Compound & Symmetry & Method & Remark & Magnetic moment [μB per formula unit] \\
\hline
Ni8 Pd1 & I4/mmm, #139 & DFT (r2SCAN) & - & 6.43 \\
As1 Co4 Ge3 La2 & Amm2, #38 & DFT (r2SCAN) & another spin order may be lower & 3.68 \\
monoclinic Ba2MgSi2O7 & - & DFT (r2SCAN) & - & 0.00 \\
CdCl2-type CoCl2 & - & AM05 & it relaxed far from the starting structure & 3.0 \\
Al1 Au1 Hf1 & P-6m2, #187 & DFT (r2SCAN) & - & 0.00 \\
Ac5 Ga1 Te4 & I4/m, #87 & DFT (r2SCAN) & - & 0.00 \\
VWS3Se & P3m1 & DFT (LDA) & another spin order may be lower & 0.59 \\
Ba2CaSb2 & P21/c & r2SCAN+rVV10 & - & 0.00 \\
Ba3 F12 Li4 Sr1 & Im-3m, #229 & DFT (r2SCAN) & - & 0.00 \\
Al9 Co1 Mo1 Ru1 & R3, #146 & DFT-PBEsol & another spin order may be lower & 1.20 \\
N4 Sc1 Ti5 & Fddd, #70 & DFT-PBEsol & - & 0.00 \\
C40 VSi2 & - & DFT-PBEsol & - & 0.00 \\
Cr1 Mo1 N2 & P3m1, #156 & r2SCAN+rVV10 & another spin order may be lower & 1.82 \\
Al2 Fe3 Si1 & P-3m1, #164 & DFT (r2SCAN) & other calculations of this phase find no net moment & 1.05 \\
NiCuGa & P4mm & DFT (r2SCAN) & - & 0.00 \\
Ir2 Sc1 & Cmmm, #65 & DFT (r2SCAN) & - & 0.00 \\
As1 Ca1 Co1 O5 & C2/c, #15 & DFT (r2SCAN) & - & 0.00 \\
Gd2 O3 & R-3c, #167 & DFT (r2SCAN) & - & 0.00 \\
Cs2 F6 Fe1 Na1 & Fm-3m, #225 & TPSS & other calculations of this phase find no net moment & 5.0 \\
Eu1 Mn2 Sb2 & P-3m1, #164 & DFT (r2SCAN) & the magnetic order is undecided & 7.0 \\
MgPtO2(OH)2 & P21/c & DFT (r2SCAN) & - & 0.00 \\
AuTl2As & Cmcm & r2SCAN+rVV10 & - & 0.00 \\
D019 WIr3 & P6_3/mmc, #194 & DFT (r2SCAN) & - & 0.00 \\
At2 Cs1 Rb1 & P4/mmm, #123 & DFT (r2SCAN) & - & 0.00 \\